First-principles data

With DFT (r2SCAN), we obtain for TaBO4 (I41/amd, tetragonal) a conventional cell volume (24 atoms) of 212.4 Å³.
Calculations on CaCu5-type ThNi5 with DFT (r2SCAN) yield a conventional cell volume (Z = 1) of 82.32 Å³.